Computed values

Calculations on Ga2AlAs3 (gallium aluminum arsenide) [#119] (uniaxial [100] strain of +1.5%) with PBEsol yield a softest optical mode frequency at q = 0 (negative if unstable) of 71.11 cm^-1, an average κ_L at 300 K of 28.20 W m-1 K-1, a κ_ph(300 K) perpendicular to the c axis of 31.69 W m-1 K-1 and an isotropic average of the lattice thermal conductivity tensor at 300 K in the absence of isotopic disorder of 28.58 W m-1 K-1. Calculations on strontium nitride chloride [#166] with HSE06 yield a calculated min. direct gap of 2.88 eV. With r2SCAN, we obtain for Na2PtAs2 [P4/mbm] a net magnetization of 0.0 μB/atom. With PBEsol, we obtain for C1 Nb1 Si1 Sn1 [#31] a D(E) averaged from about 0.4 eV below to about 0.4 eV above E_F of 0.473 states/eV per atom. With PBE, we obtain for K2LiAlSb2 (potassium lithium aluminum antimonide) [#115] a net magnetization of 0.0 μB/atom. With PBEsol, we obtain for SrCaZr2O6 (strontium calcium zirconium oxide) [#225] (remark: doubtful) a hole effective mass (harmonic mean over directions) of 1.248 mₑ. Calculations on Li1 Na1 O6 Te1 Th1 [#84] with r2SCAN yield an E_form of -2.3 eV per atom. With r2SCAN+rVV10, for the best-conducting or the mean polarisation, we obtain for NbSnSb (niobium tin antimonide) [#69] a lowest plasmon energy for the electric field along the most conductive direction or averaged over directions of 16.82 eV.